r2SCAN + spin-orbit coupling gives conduction electrons in trigonal LaYCu2O4 in P-3m1, No. 164 a Seebeck coefficient S at room temperature and doping concentration 1e+18 cm⁻³ of -602 uV/K, a Seebeck coefficient S at room temperature and doping concentration 1e+19 cm⁻³ of -404 uV/K, a Seebeck coefficient S at room temperature and doping concentration 1e+20 cm⁻³ of -214 uV/K and a Seebeck coefficient S at room temperature and doping concentration 1e+21 cm⁻³ of -69 uV/K.

r²SCAN predicts that hexagonal BaRhZn in P-6m2, No. 187 has a L* (CIELAB colour) of 76, a color coordinate a* of 0.00, a CIELAB b* of 1 and a C* value in CIELAB color space of 1.

r²SCAN predicts that tetragonal U2Ni2In in P4/mbm, No. 127 has a N(EF) of 0.89 per eV per atom.

r²SCAN predicts that triclinic Ni2Pt in P1, No. 1 has a saturation magnetic polarisation Js of 0.61 T and a spin polarization of the density of states at the Fermi level of -66 %.

HSEsol predicts that cubic barium difluoride in Fm-3m, No. 225 has a shear modulus (isotropic average) of 27.3 GPa, a polycrystalline Young's modulus E of 71.6 GPa, an orientation-averaged Poisson's ratio of 0.314, an elastic stiffness c11 of 99.5 GPa, an elastic stiffness c12 of 46.5 GPa and an elastic stiffness c13 of 46.5 GPa. As measured, it has a shear modulus of 25.1 GPa (frankdicksonite, 298 K), a Young's modulus of 65.8 GPa, a Poisson's ratio of 0.309 (298 K, adiabatic, Hill average of single-crystal elastic constants, ultrasonic), a C11 of 89.5 GPa (cubic, single crystal, 298 K, adiabatic) and a C12 of 41.6 GPa (298 K, adiabatic).

r²SCAN predicts that Mg8Ni2Pd in C2/m has a plasma energy of 5.33 eV, an rms band velocity at the Fermi level of 6.80 ×10⁵ m/s, a ρ·λ of 12.4 ×10⁻¹⁶ Ω m², a minimum unscreened plasma frequency of 4.87 eV, a largest intraband plasma frequency of 5.56 eV and a resistivity × MFP along the best axis of 11.1 ×10⁻¹⁶ Ω m².

r²SCAN gives rhombohedral Fe4NiGe2 in R-3m, No. 166 a N(EF) of 0.34 per eV per atom.

r²SCAN gives hexagonal Ti3Ni3Pd in P6_3/m, No. 176 a calculated Eg of 0.00 eV.